Simulation summary

CuMg₅Cl₁₂ (space group C2/m) | r²SCAN+U+rVV10 | depth of the other spin channel's band edge below the valence band maximum 0.22 eV | spin splitting between the conduction band edges 4.46 eV
S4I2O15 (space group P1), electrons | HSE06 + spin-orbit coupling | Seebeck coefficient S at room temperature and doping concentration 1e+18 cm⁻³ -690 uV/K | Seebeck coefficient S at room temperature and doping concentration 1e+19 cm⁻³ -492 uV/K | Seebeck coefficient S at room temperature and doping concentration 1e+20 cm⁻³ -292 uV/K | Seebeck coefficient S at room temperature and doping concentration 1e+21 cm⁻³ -77 uV/K
defect chalcopyrite CdAl₂Te₄ | GLLB-SC | reciprocal of the direction-averaged inverse hole effective mass 0.386 mₑ
Ti4ZnGa5 (space group P4/m), double counting: fixed, bands: r2scan, kelvin: 600 | r²SCAN+DMFT at 600 K with a fixed double counting | minimum of the magnetic-ion character at the VBM and at the CBM (DMFT, 0 if gapless or if the gap is set by a wide band) 0.00 %
TiClI₃ (space group P6₃mc) | HSE06+D3 | lattice parameter a 8.653 angstrom | c 6.922 angstrom | mass density 3.433 g/cm^3 | avg. NN distance rNN 2.383 angstrom | minimum first-shell coordination distance d_min of Cl 2.164 angstrom | maximum distance from Cl to its first-shell neighbors 2.164 angstrom
CaBi₂O₆ (space group P3̄1m) | r2SCAN meta-GGA | mean vibrational wavenumber of the Ca sublattice 191 cm-1 | mean vibrational wavenumber of the Bi sublattice 152 cm-1 | mean vibrational wavenumber of the O sublattice 406 cm-1
Ba₁₆AgHf₃O₂₄ (space group P1̄), (100) slab | r2SCAN meta-GGA | surface energy γ 0.79 J m-2
K₂MgUTe₄ (space group P2/m) | r²SCAN+rVV10 | closest Mg–Te contact distance 3.01 angstrom | closest U–Te contact distance 3.05 angstrom | closest K–Te contact distance 3.45 angstrom
VOs (space group Pm3̄m) | r2SCAN meta-GGA (remark: metallic, and in good metals electrons carry most of the heat) | bulk-to-shear modulus ratio 2.08 | longitudinal sound velocity 5.75 km/s | transverse speed of sound 3.11 km/s | average sound speed v_avg 3.47 km/s | Debye temperature θD 432 K | κ_min 1.2 W/mK
Ba₂ZrSbO₆ (space group R3) | HSE06 hybrid DFT | calculated band gap 3.18 eV
K₂YBiS₄ (space group P2/m) | r2SCAN meta-GGA | average volume per atom 26.6 Å³ per atom
PbCr3SnO9 (space group Cc) | PBE+U | net magnetic moment μ 0.29 μB per atom